Simulation summary

CrSn3Se6 (R3) by hybrid DFT (HSE06) -> calculated E_gap 0.0 eV
B1 cadmium(II) oxide by DFT (r2SCAN) -> formation energy per atom -1.3 eV per atom; vs measured: formation enthalpy -258.2 kJ/mol (monteponite)
PtAlO₄ (I4₁md) by DFT (r2SCAN) -> normalized volume derivative of the magnetic moment, (V/M)(dM/dV) 0.14, B 243 GPa
HfZrSi (P4/nmm), cell parameters taken from HfTiSi by N12 -> lowest zone-center optical phonon frequency (negative if imaginary) 111.7 cm^-1
TaNi4B2 (Cmmm) by DFT (r2SCAN) -> ρλ along the worst axis 8.85 ×10⁻¹⁶ Ω m², current spin polarization 5 %
Cs₃InBi₂ (Ibam) by r2SCAN shifted to the HSE06 gap + SOC -> calculated absorption onset relative to the band gap 0.06 eV, photon energy hν at the 10 per micron onset of direct absorption 1.29 eV, α at 589 nm (direct transitions only) 22 per μm, ideal solar cell efficiency η (thickness L = 0.5 μm, direct absorption) 11.7 %
Cs2Tl3InBr6 (C2/m) by r2SCAN+rVV10 -> conduction-band density-of-states effective mass 1.4 m_e, NC (300 K) 4.1e+19 cm^-3, energy separation to the next conduction band 0.45 eV, effective mass of a hole (m*h) 0.84 m_e, mdh* 1.9 m_e, 300 K effective density of valence-band states NV 6.5e+19 cm^-3
Sc4Ge2O (I4/mmm) by DFT (r2SCAN) -> D(EF) 0.40 per eV per atom